DFT results

When Ag4 Bi1 Sb3 Sr2 (No. 115) is calculated with r²SCAN+rVV10, the electrons per atom (filled shells, Ag 4d) is 9.8, the band centre from the Fermi level (filled shells, Ag 4d) is -5.10 eV, the electrons per atom (filled shells, Bi 6s) is 1.9, the band centre from the Fermi level (filled shells, Bi 6s) is -11.17 eV, the electrons per atom (filled shells, Bi 6p) is 3.6 and the band centre from the Fermi level (filled shells, Bi 6p) is -3.19 eV.

When the (111) surface of Ti2ON2 (P1) is calculated with r²SCAN, the surface energy is 1.23 J/m².

When hole carriers in Ag2 P2 Si1 (No. 122) is calculated with r²SCAN + SOC (remark: The undoped crystal's own electrons and holes change the coefficient by 10 μV/K or more up to 10¹⁸ per cm³ at 600 K and up to 10¹⁹ at 900 K, and the second set's often at heavier doping and lower temperature too. Those values, of which some even have their sign reversed, hang on the gap, and on giving electrons and holes the same relaxation time. r2SCAN usually makes a gap too narrow. HSE06 gives these bands a gap of 0.62 eV), the highest power factor over relaxation time (with a coefficient of at least 100 microvolt per K, 300 K) is 2.2 ×10¹⁰ W/(m K² s) and the highest power factor over relaxation time (with a coefficient of at least 100 microvolt per K, 600 K) is 7.2 ×10¹⁰ W/(m K² s).

When Cr1 Fe4 Pd1 (No. 216) is calculated with r²SCAN, the lowest optical phonon at the zone centre (negative if imaginary) is 107.4 cm⁻¹.

When Na2Co(SeO4)2·2H2O (No. 2) is calculated with HSE06, the sizes of the largest moments within atomic spheres (Co) is 2.63 μB.

When TlBiBr4 (C2/c) is calculated with r²SCAN shifted to the HSE06 gap + SOC, the calculated onset above band gap is 0.15 eV, the onset of direct absorption at 10 per μm is 2.96 eV, the direct absorption at 589 nm is 0.00 per μm and the efficiency of an ideal solar cell 0.5 μm thick by direct absorption is 7.7 %.

When K1 Np3 S8 Tl2 (No. 160) is calculated with r²SCAN+rVV10, the site moments (Np) is 2.84 μB.

We ran PBEsol on the (611) facet of As3 Ti4 (No. 220) and found that its surface energy is 1.54 J/m².

We ran r²SCAN+rVV10 on As1 Bi4 La5 (No. 139) and found that its nearest neighbours (La–As) is 3.09 Å and its nearest neighbours (La–Bi) is 3.24 Å.

When B1 In5 P6 (No. 12) is calculated with AM05, the formation energy is 0.15 eV per atom.

We ran r²SCAN on Ca1 Mo1 P2 Ru1 (No. 119) and found that its permittivity at 633 nm (ε1) is 1.7 and its permittivity at 633 nm (ε2) is 13.

When hole carriers in Nb8 O14 Sr1 (No. 55) is calculated with r²SCAN + SOC (remark: The undoped crystal's own electrons and holes change the coefficient by 10 μV/K or more up to 10¹⁸ per cm³ at 300 K, up to 10²⁰ at 600 K and up to 10²¹ at 900 K, and the second set's often at heavier doping and lower temperature too. Those values, of which some even have their sign reversed, hang on the gap, and on giving electrons and holes the same relaxation time. r2SCAN usually makes a gap too narrow. HSE06 gives these bands a gap of 0.92 eV), the Seebeck coefficient at 900 K (doping 1e+18 per cm³) is -215 μV/K, the Seebeck coefficient at 900 K (doping 1e+19 per cm³) is -208 μV/K, the Seebeck coefficient at 900 K (doping 1e+20 per cm³) is -96 μV/K and the Seebeck coefficient at 900 K (doping 1e+21 per cm³) is 181 μV/K.

We ran r²SCAN+U on K2 O6 Pu1 Sr2 (No. 12) and found that its net magnetic moment is 0.18 μB per atom.

When Co3 Pt1 (No. 10) is calculated with r²SCAN, the formation energy is -0.04 eV per atom.

We ran PBEsol on Mn3Co4Ni5 (Pmm2) and found that its density is 9.177 g/cm³, its mean distance to the nearest neighbour is 2.437 Å, its lattice constant a is 3.467 Å, its lattice constant b is 3.482 Å, its lattice constant c is 10.40 Å and its mean distance from the Mn site to its 12 nearest neighbours is 2.455 Å.

When La2OTe2 (Ibam) is calculated with r²SCAN+rVV10, the rms displacement along one axis at 0 K (La) is 0.037 Å, the rms displacement along one axis at 0 K (O) is 0.061 Å and the rms displacement along one axis at 0 K (Te) is 0.040 Å.

We ran r²SCAN+rVV10 on C9H20Cl2O4Ti (No. 2) and found that its calculated band gap is 2.97 eV.

We ran r²SCAN on O3 Pd1 Zn1 (No. 148) and found that its electron mass (in the ab plane) is 2.0 m_e and its electron mass (along c) is 1.1 m_e.

When electrons in the conduction band of Ag3 N1 O3 Se1 (No. 161) is calculated with r²SCAN + SOC (remark: The undoped crystal's own electrons and holes change the coefficient by 10 μV/K or more up to 10¹⁸ per cm³ at 900 K, and the second set's often at heavier doping and lower temperature too. Those values hang on the gap, and on giving electrons and holes the same relaxation time. r2SCAN usually makes a gap too narrow. HSE06 gives these bands a gap of 1.84 eV), the Seebeck coefficient at 900 K (doping 1e+18 per cm³) is -461 μV/K, the Seebeck coefficient at 900 K (doping 1e+19 per cm³) is -343 μV/K and the Seebeck coefficient at 900 K (doping 1e+20 per cm³) is -162 μV/K.

When I1 La2 Ru2 (No. 194) is calculated with r²SCAN+rVV10, the nearest neighbours (Ru–Ru) is 2.50 Å, the nearest neighbours (La–Ru) is 3.06 Å and the nearest neighbours (La–I) is 3.56 Å.

When AuInBi (C2/m) is calculated with r²SCAN+rVV10, the reflectance (450 nm) is 68 %, the reflectance (550 nm) is 74 %, the reflectance (633 nm) is 76 % and the reflectance (650 nm) is 76 %.

When a substitutional Si impurity at the Ga site in Ga2 O4 Sr1 (No. 14) (4e (0.22, 0.56, 0.37), under optimal growth conditions for forming this defect) is calculated with r²SCAN with HSE06 band edges (remark: further charges may be stable), the formation energy with Fermi level at valence band top (charge +1) is -3.22 eV and the formation energy with Fermi level at valence band top (charge -1) is 7.25 eV.

When Co1 Si1 Ta4 (No. 97) is calculated with PBEsol, the volume is 15.5 Å³ per atom.

We ran r²SCAN on Ag1 As4 Ho4 Pd3 (No. 6) (remark: 4f moments left out) and found that its net magnetic moment is 0.00 μB per atom.

We ran r²SCAN on Ca2OsH6 (Fm-3m) and found that its field gradient Vzz (Ca) is 0.00 ×10²¹ V/m², its field gradient Vzz (Os) is 0.00 ×10²¹ V/m², its field gradient Vzz (H) is 1.03 ×10²¹ V/m², its field gradient's asymmetry (H) is 0.00, its quadrupole coupling size (H) is 0.071 MHz and its highest NQR line (H) is 0.053 MHz.

We ran r²SCAN+rVV10 on Bi1 In4 Se8 Sn1 (No. 160) and found that its states at Fermi level with spin-orbit coupling is 0.18 per eV per atom.

We ran r²SCAN on Np1 O10 Pa4 (No. 166) and found that its states at the Fermi level per eV per atom of its element (Pa 6d) is 0.045, its states at the Fermi level per eV per atom of its element (Pa 5f) is 1.19, its states at the Fermi level per eV per atom of its element (Np 6d) is 0.026, its states at the Fermi level per eV per atom of its element (Np 5f) is 0.26 and its states at the Fermi level per eV per atom of its element (O 2p) is 0.017.

We ran r²SCAN on the (001) facet of Nb1 O2 (No. 14) and found that its surface energy is 1.22 J/m².

We ran r²SCAN on Bi2 Pd4 Sb2 Zr3 (No. 121) (at a temperature of 300 K) and found that its frequency below which heat is carried (50%) is 36 cm-1 and its frequency below which heat is carried (90%) is 80 cm-1.

When a substitutional Li impurity at the Sr site in B2 S4 Sr1 (No. 14) is calculated with r²SCAN with HSE06 band edges (remark: further charges may be stable), the unpaired electrons (charge 0) is 1 and the unpaired electrons (charge -1) is 0.00.

We ran PBEsol on Y6AsPSe4 (C2/m) and found that its volume is 23.0 Å³ per atom.

When half-Heusler HfPtSn is calculated with r²SCAN, the nearest neighbours (Hf–Pt) is 2.75 Å and the nearest neighbours (Pt–Sn) is 2.75 Å.